{"formula": "InAl₃PSb₃", "sg": "Pm, #6", "xc": "DFT (r2SCAN)", "volume of the unit cell [Å³]": 227.0, "number of formula units Z": 1, "volume per atom [Å³]": 28.37}
{"formula": "SrNi₆C₂", "sg": "Fd3̄m, #227", "xc": "r2SCAN+rVV10", "cell volume [Å³]": 925.9, "number of formula units Z": 8}